DFT results

compound & theory & remark & result \\
\hline
melt-quenched amorphous Al₀.₆Si₀.₃₂Y₀.₀₈O₁.₆₆ & r2SCAN with HSE06's shift & a learned potential made the glass & theoretical optical band gap Eg from the Tauc plot 6.221 eV; refractive index at 633 nm 1.642 \\
melt-quenched amorphous Hf₀.₅₁Zr₀.₂₄La₀.₁₈Y₀.₀₇O₁.₈₇₅ & r2SCAN with HSE06's shift & a learned potential made the glass & theoretical optical band gap Eg from the Tauc plot 5.383 eV; refractive index at 633 nm 2.096 \\
amorphous Zr87Ti13 oxide & r2SCAN with HSE06's shift & a learned potential made the glass & theoretical optical band gap Eg from the Tauc plot 4.442 eV; refractive index at 633 nm 2.241 \\
melt-quenched amorphous Ge₃₁Se₃₃Te₃₆ & r2SCAN with HSE06's shift & a learned potential made the glass; this method failed a lab check: Tauc gap, between like materials & theoretical optical band gap Eg from the Tauc plot 0.818 eV \\
melt-quenched amorphous Hf₀.₅₇Si₀.₂₃Ti₀.₁₃Al₀.₀₇O₁.₉₆₅ & r2SCAN with HSE06's shift & a learned potential made the glass & theoretical optical band gap Eg from the Tauc plot 4.459 eV; refractive index at 633 nm 1.945 \\
melt-quenched amorphous Ge₃₉Sb₂₀Te₄₁ & r2SCAN with HSE06's shift & a learned potential made the glass; this method failed a lab check: Tauc gap, between like materials & theoretical optical band gap Eg from the Tauc plot 0.403 eV \\
melt-quenched amorphous Ge₃₉Sb₂₈Se₃₃ & r2SCAN with HSE06's shift & a learned potential made the glass; this method failed a lab check: Tauc gap, between like materials & theoretical optical band gap Eg from the Tauc plot 0.507 eV \\
melt-quenched amorphous SiAlBaOxNy (Si:Al:Ba = 82:10:8, O:N = 31:69) & r2SCAN with HSE06's shift & a learned potential made the glass & theoretical optical band gap Eg from the Tauc plot 4.683 eV; refractive index at 633 nm 1.882 \\
melt-quenched amorphous Ta₀.₉₁Hf₀.₀₉O₂.₄₅₅ & r2SCAN with HSE06's shift & a learned potential made the glass & theoretical optical band gap Eg from the Tauc plot 4.674 eV; refractive index at 633 nm 2.129 \\
melt-quenched amorphous Al₀.₆₆Sc₀.₃₄O₁.₅ & r2SCAN with HSE06's shift & a learned potential made the glass & theoretical optical band gap Eg from the Tauc plot 5.883 eV; refractive index at 633 nm 1.830 \\
melt-quenched amorphous Si₀.₅₄Zn₀.₃₄Ge₀.₁₂O₁.₆₆ & r2SCAN with HSE06's shift & a learned potential made the glass & theoretical optical band gap Eg from the Tauc plot 4.72 eV; refractive index at 633 nm 1.616 \\
melt-quenched amorphous SiSrBMgOxNy (Si:Sr:B:Mg = 46:25:22:7, O:N = 58:42) & r2SCAN with HSE06's shift & a learned potential made the glass & theoretical optical band gap Eg from the Tauc plot 4.910 eV; refractive index at 633 nm 1.753 \\